DFT results

r2SCAN gives Cs2KCu2F7 [I4/mmm, #139] an E_hull of 37 meV per atom, a cohesive energy Ec of 3.79 eV atom⁻¹, a density of states at the Fermi level of 0.14 per eV per atom, a γ_bare of 4.1 mJ/(mol K²) and a ρ_calc of 4.80 g/cm^3.
r2SCAN gives CeCo4B [P6/mmm] an E_hull of 40 meV per atom, a cohesive energy Ec of 5.03 eV atom⁻¹, a density of states at the Fermi level of 0.84 per eV per atom, a γ_bare of 11.88 mJ/(mol K²) and a ρ_calc of 8.66 g/cm^3.
r2SCAN predicts that CoRh3Pt12 [P4/mmm, #123] has an E_hull of 12 meV per atom, a cohesive energy Ec of 5.62 eV atom⁻¹, a density of states at the Fermi level of 1.24 per eV per atom, a γ_bare of 46.6 mJ/(mol K²), a ρ_calc of 18.95 g/cm^3 and a DFT+SOC formation energy of -0.045 eV atom⁻¹.
r2SCAN predicts that Mo3MnGa2C2 [P3m1] has an E_hull of 53 meV per atom, a cohesive energy Ec of 5.26 eV atom⁻¹, a density of states at the Fermi level of 0.50 per eV per atom, a γ_bare of 9.52 mJ/(mol K²) and a ρ_calc of 8.20 g/cm^3.
r2SCAN gives ZrCo4Ni [F-43m, #216] an E_hull of 93 meV per atom, a cohesive energy Ec of 4.99 eV atom⁻¹, a density of states at the Fermi level of 1.15 per eV per atom, a γ_bare of 16.26 mJ/(mol K²) and a ρ_calc of 8.51 g/cm^3.
r2SCAN predicts that La5MgSn3 [P63/mcm, #193] has an E_hull of 35 meV per atom, a cohesive energy Ec of 4.18 eV atom⁻¹, a density of states at the Fermi level of 0.55 per eV per atom, a γ_bare of 11.70 mJ/(mol K²), a ρ_calc of 6.22 g/cm^3 and a DFT+SOC formation energy of -0.724 eV atom⁻¹.
r2SCAN gives Ti2RuRh [Fm-3m] an E_hull of 31 meV per atom, a cohesive energy Ec of 6.07 eV atom⁻¹, a density of states at the Fermi level of 0.83 per eV per atom, a γ_bare of 7.88 mJ/(mol K²) and a ρ_calc of 8.56 g/cm^3.
r2SCAN predicts that MoNi15Zn4 [P4/mmm, #123] has an E_hull of 13 meV per atom, a cohesive energy Ec of 4.17 eV atom⁻¹, a density of states at the Fermi level of 0.61 per eV per atom, a γ_bare of 28.8 mJ/(mol K²) and a ρ_calc of 9.25 g/cm^3.
r2SCAN gives Sc3CuGa2 [P-3m1, #164] an E_hull of 32 meV per atom, a cohesive energy Ec of 4.15 eV atom⁻¹, a density of states at the Fermi level of 0.56 per eV per atom, a γ_bare of 7.98 mJ/(mol K²) and a ρ_calc of 5.15 g/cm^3.
r2SCAN predicts that LiPa2O5 [C2/c] has an E_hull of 55 meV per atom, a cohesive energy Ec of 7.08 eV atom⁻¹, a density of states at the Fermi level of 0.26 per eV per atom, a γ_bare of 4.88 mJ/(mol K²), a ρ_calc of 9.56 g/cm^3 and a DFT+SOC formation energy of -3.534 eV atom⁻¹.
r2SCAN gives Sr2PdPtN [P4/mmm, #123] an E_hull of 84 meV per atom, a cohesive energy Ec of 4.31 eV atom⁻¹, a density of states at the Fermi level of 0.27 per eV per atom, a γ_bare of 3.20 mJ/(mol K²), a ρ_calc of 7.45 g/cm^3 and a DFT+SOC formation energy of -0.667 eV atom⁻¹.
r2SCAN predicts that TbFe6Sn6 [Cmcm, #63] has an E_hull of 70 meV per atom, a density of states at the Fermi level of 0.36 per eV per atom, a γ_bare of 11.0 mJ/(mol K²), a ρ_calc of 8.80 g/cm^3 and a non-4f contribution to the total magnetic moment of 0.00 μB per formula unit.